Simulation summary

compound & functional & direction-averaged lattice contribution to the thermal conductivity at room temperature [W/m-K] & directionally averaged lattice thermal conductivity at room temperature without isotope scattering [W/m-K] \\
\hline
montroydite (mercuric oxide) & PET-MAD-S 1.6+D3(BJ) (machine-learned potential) & 5.861 & 5.892 \\